{"compound": "In2Al2As3Sb", "space_group": "Pmm2", "method": "DFT (LDA)", "conventional cell volume [Å³]": 210.2, "number of atoms in the cell": 8}
{"compound": "GeAsTe", "space_group": "R3m", "method": "r²SCAN+D4", "conventional cell volume (hexagonal axes, Z = 6) [Å³]": 482.9, "volume per atom [Å³]": 26.83}
{"compound": "Pd4SiGe", "space_group": "Imma", "method": "DFT-r2SCAN", "conventional cell volume (24 atoms) [Å³]": 361.0}
{"compound": "Sr3H4S5", "space_group": "P-3m1", "method": "r²SCAN+rVV10", "conventional cell volume (12 atoms) [Å³]": 272.4}
{"compound": "K6Mg3As4S16", "space_group": "I-43d", "method": "DFT-HSE06", "conventional cell volume [Å³]": 3100, "number of formula units Z": 4}
{"compound": "Sc2Mo3N6", "space_group": "P6_3/mcm", "method": "DFT-r2SCAN", "conventional cell volume (22 atoms) [Å³]": 236.5}
{"compound": "ZrTa2C3", "space_group": "Immm", "method": "DFT-r2SCAN", "conventional cell volume [Å³]": 139.9, "number of formula units Z": 2, "volume per atom [Å³]": 11.66}
{"compound": "Rb3AuGa8", "space_group": "I-4m2", "method": "DFT-r2SCAN", "conventional cell volume [Å³]": 591.6, "number of formula units Z": 2}
{"compound": "Na2Cu2TeO6", "space_group": "C2/m", "method": "DFT-PBE", "conventional cell volume (Z = 2) [Å³]": 286.0, "volume per atom [Å³]": 13.00}
{"compound": "K2Sb2(SO4)F6", "space_group": "P2_1/c", "method": "DFT-r2SCAN", "conventional cell volume (60 atoms) [Å³]": 975.6}
{"compound": "SrTa2O6", "space_group": "P-31m", "method": "DFT-PBEsol", "conventional cell volume (Z = 1) [Å³]": 128.4, "volume per atom [Å³]": 14.26}
{"compound": "MgO", "space_group": "Fm-3m", "method": "RPBE", "conventional cell volume [Å³]": 79.44, "number of atoms in the cell": 8}